* beta-Ga2O3 (space group C2/m), C on O's site next to Mg on Ga's site: r2SCAN ε(1-/0) − E<sub>v</sub> 2.50 eV, ε(2-/1-) − E<sub>v</sub> 2.81 eV
* amorphous HfAl2O5, Ni on Al's site, mean over sites: HSE06 (remark: this method failed its lab check; a learned potential made the glass) ε(0/1+) − E<sub>v</sub> 0.86 eV, E<sub>c</sub> − ε(0/1+) 4.87 eV, ε(1-/0) − E<sub>v</sub> 1.91 eV, E<sub>c</sub> − ε(1-/0) 3.82 eV, ε(2-/1-) − E<sub>v</sub> 4.97 eV, E<sub>c</sub> − ε(2-/1-) 0.76 eV
* CdGaSbS (space group R3m), antisite Sb on the S sublattice: HSE06 ε(1-/0) − E<sub>v</sub> 0.03 eV, E<sub>c</sub> − ε(1-/0) 0.88 eV
* anatase TiO2 (space group I41/amd), Be on Ti's site: HSE06 (remark: further charges may be stable) ε(2-/1+) − E<sub>v</sub> 1.69 eV, E<sub>c</sub> − ε(2-/1+) 1.98 eV